| compound | space group | theory | magnetic moment [μB/formula unit] |
|---|---|---|---|
| MgIrZn | Imma | DFT (r2SCAN) | 0.00 |